We ran r2SCAN on Zr2Be2Zn in Cmmm and found that its formation energy relative to the convex hull is 0.0 meV atom⁻¹, its cohesive energy (E_coh) is 4.35 eV per atom, its total DOS at the Fermi energy is 0.49 per eV per atom, its unenhanced Sommerfeld coefficient γ is 5.80 mJ/(mol K²) and its calculated density is 5.71 g/cm³.
We ran r2SCAN on CrRh in C2/m and found that its cohesive energy (E_coh) is 4.59 eV per atom, its total DOS at the Fermi energy is 0.75 per eV per atom, its unenhanced Sommerfeld coefficient γ is 3.52 mJ/(mol K²) and its calculated density is 9.45 g/cm³.
We ran PET-OMAD-S (machine-learned potential) on InYAuAg in F-43m and found that its lowest zone-center optical phonon frequency (negative if imaginary) is 78.30 cm^-1, its average linear thermal expansion coefficient at 300 K is 17.31 ppm/K, its Grüneisen parameter at 300 K is 2.378, its isobaric heat capacity C_p at T = 300 K is 101.20 J/(mol K) and its entropy at 298.15 K is 188.72 J/(mol K).
When Ti8Zn2C3N3 in P-3m1 is calculated with r2SCAN, the formation energy relative to the convex hull is 62 meV atom⁻¹, the cohesive energy (E_coh) is 6.03 eV per atom, the total DOS at the Fermi energy is 0.37 per eV per atom, the unenhanced Sommerfeld coefficient γ is 13.9 mJ/(mol K²) and the calculated density is 5.30 g/cm³.
We ran PBEsol+DMFT on W2Au10Zn3Pd in Amm2 (-0.5% biaxial strain in the (001) plane) and found that its electronic heat capacity coefficient is 16.05 mJ/(mol K²).
We ran a learned potential, harmonic, at constant volume, without any electrons' part, on a structure that the potential relaxed and DFT didn't on barium yttrium oxide (BaY2O4) in Pnma and found that its lattice specific heat C_v at 298 K (harmonic phonons, ML potential) is 146.3 J/(mol K).
When raspite (lead tungstate) (PbWO4) is calculated with r2SCAN, the vibrational entropy at 50 K is 23.4 J/(mol K), the vibrational entropy at 100 K is 56.4 J/(mol K), the vibrational entropy at 200 K is 111.0 J/(mol K), the vibrational entropy at 298 K is 153.6 J/(mol K), the vibrational entropy at 600 K is 243.6 J/(mol K) and the vibrational entropy at 1000 K is 316.2 J/(mol K). In the lab, PbWO4 (I41/a) shows a standard entropy of 167.4 J/(mol K) (298 K).
When Mg4In2Ga3 in C2/m is calculated with r2SCAN, the formation energy relative to the convex hull is 82 meV atom⁻¹, the cohesive energy (E_coh) is 2.31 eV per atom, the total DOS at the Fermi energy is 0.37 per eV per atom, the unenhanced Sommerfeld coefficient γ is 7.92 mJ/(mol K²) and the calculated density is 4.83 g/cm³.
We ran r2SCAN on Sr2Pt4Ga3Al in P-4m2 and found that its formation energy relative to the convex hull is 4 meV atom⁻¹, its cohesive energy (E_coh) is 4.81 eV per atom, its total DOS at the Fermi energy is 0.54 per eV per atom, its unenhanced Sommerfeld coefficient γ is 12.8 mJ/(mol K²), its calculated density is 10.12 g/cm³ and its DFT+SOC formation energy is -0.943 eV per atom.
We ran r2SCAN on InZrTe in I4/mmm and found that its formation energy relative to the convex hull is 68 meV atom⁻¹, its cohesive energy (E_coh) is 4.13 eV per atom, its total DOS at the Fermi energy is 0.43 per eV per atom, its unenhanced Sommerfeld coefficient γ is 3.00 mJ/(mol K²), its calculated density is 7.63 g/cm³ and its DFT+SOC formation energy is -0.680 eV per atom.
When Y2Sc3Ge4 in Pnma is calculated with r2SCAN, the formation energy relative to the convex hull is 0.0 meV atom⁻¹, the cohesive energy (E_coh) is 4.99 eV per atom, the total DOS at the Fermi energy is 0.47 per eV per atom, the unenhanced Sommerfeld coefficient γ is 9.90 mJ/(mol K²) and the calculated density is 5.26 g/cm³.
We ran r2SCAN on Ru2MnAl in P4/mmm and found that its formation energy relative to the convex hull is 24 meV atom⁻¹, its cohesive energy (E_coh) is 5.32 eV per atom, its total DOS at the Fermi energy is 0.60 per eV per atom, its unenhanced Sommerfeld coefficient γ is 5.68 mJ/(mol K²) and its calculated density is 8.90 g/cm³.
We ran r2SCAN on CaCuIn3 in Pnma and found that its formation energy relative to the convex hull is 43 meV atom⁻¹, its cohesive energy (E_coh) is 2.97 eV per atom, its total DOS at the Fermi energy is 0.31 per eV per atom, its unenhanced Sommerfeld coefficient γ is 3.60 mJ/(mol K²) and its calculated density is 6.47 g/cm³.
We ran PBEsol+DMFT on Zr3Ti3CoS2 in P-62m and found that its electronic heat capacity coefficient is 17.145 mJ/(mol K²).
We ran PBEsol+DMFT on WPtNi in I4mm and found that its electronic heat capacity coefficient is 7.077 mJ/(mol K²).
When MoRu7 in P-6m2 is calculated with r2SCAN, the formation energy relative to the convex hull is 0.0 meV atom⁻¹, the cohesive energy (E_coh) is 6.25 eV per atom, the total DOS at the Fermi energy is 0.75 per eV per atom, the unenhanced Sommerfeld coefficient γ is 14.08 mJ/(mol K²) and the calculated density is 12.15 g/cm³.
When Pd2AuAl2 in P4/mbm is calculated with r2SCAN, the formation energy relative to the convex hull is 74 meV atom⁻¹, the cohesive energy (E_coh) is 4.43 eV per atom, the total DOS at the Fermi energy is 0.29 per eV per atom, the unenhanced Sommerfeld coefficient γ is 3.40 mJ/(mol K²), the calculated density is 10.11 g/cm³ and the DFT+SOC formation energy is -0.669 eV per atom.
We ran r2SCAN on La2Ni4Sn3Ge in P-4m2 and found that its formation energy relative to the convex hull is 33 meV atom⁻¹, its cohesive energy (E_coh) is 4.59 eV per atom, its total DOS at the Fermi energy is 0.65 per eV per atom, its unenhanced Sommerfeld coefficient γ is 15.3 mJ/(mol K²), its calculated density is 7.99 g/cm³ and its DFT+SOC formation energy is -0.577 eV per atom.
We ran r2SCAN on La2CuInS5 in Pnma and found that its C_V at 50 K is 64.8 J/(mol K), its C_V at 100 K is 135.9 J/(mol K), its C_V at 200 K is 193.5 J/(mol K), its C_V at 298 K is 208.8 J/(mol K), its C_V at 600 K is 220.5 J/(mol K) and its C_V at 1000 K is 223.2 J/(mol K).
We ran r2SCAN on CaNiPuS3 in Cmcm and found that its formation energy relative to the convex hull is 65 meV atom⁻¹, its cohesive energy (E_coh) is 4.89 eV per atom, its total DOS at the Fermi energy is 0.57 per eV per atom, its unenhanced Sommerfeld coefficient γ is 8.10 mJ/(mol K²), its calculated density is 5.96 g/cm³ and its DFT+SOC formation energy is -1.743 eV per atom.
We ran r2SCAN on PdAuAl2 in P4/mmm and found that its formation energy relative to the convex hull is 75 meV atom⁻¹, its cohesive energy (E_coh) is 4.27 eV per atom, its total DOS at the Fermi energy is 0.21 per eV per atom, its unenhanced Sommerfeld coefficient γ is 1.96 mJ/(mol K²), its calculated density is 9.85 g/cm³ and its DFT+SOC formation energy is -0.607 eV per atom.
We ran r²SCAN+rVV10 on CaY4Sb5 in Immm and found that its formation energy relative to the convex hull is 34 meV atom⁻¹, its cohesive energy (E_coh) is 4.66 eV per atom, its total DOS at the Fermi energy is 0.26 per eV per atom, its unenhanced Sommerfeld coefficient γ is 6.0 mJ/(mol K²), its calculated density is 5.56 g/cm³ and its DFT+SOC formation energy is -1.313 eV per atom.
When Sc3ZrZn8 in P3m1 is calculated with r2SCAN, the formation energy relative to the convex hull is 26 meV atom⁻¹, the cohesive energy (E_coh) is 2.84 eV per atom, the total DOS at the Fermi energy is 0.57 per eV per atom, the unenhanced Sommerfeld coefficient γ is 16.0 mJ/(mol K²) and the calculated density is 6.26 g/cm³.
When VFe2Pt2 in C2/m (+1% uniaxial strain along [010]) is calculated with PBEsol+DMFT, the electronic heat capacity coefficient is 52.65 mJ/(mol K²).